formula  symmetry  system  theory  result
hexagonal Co4PdCu  P-6  +1.6% uniaxial strain parallel to [11-20]  TM  magnetic moment 1.23 μ_B/atom
Cd3Se2S  Cc  -  DD-r²SCANH with spin-orbit coupling  theoretical bandgap 1.99 eV